According to r2SCAN+U fit to orders, Monte Carlo, RbMnFeF6 (space group F-43m) (transition: Curie) has a T_C (energy-mapping method) of 311 K.